With vdW-DF2, we obtain for HfTiNi2Cu2In2 (I-4) (remark: doubtful: it includes the strain energy of another functional's geometry) an energy relative to the P-4m2 ordering with 100% unlike pairs of 63.52 meV atom⁻¹.